DFT results

Bi6O7Se2 (C2) was studied in r2SCAN+D4, where its total magnetic moment equals 0.00 μB/formula unit.
hexagonal ScCd2 (P6/mmm) was studied in r2SCAN, where its magnetic moment per formula unit equals 0.46 μB.